NiGe [Pm-3m], (110) surface / DFT-r2SCAN / ΔE<sub>ads</sub>(NH<sub>3</sub>) at the r²SCAN level: -0.40 eV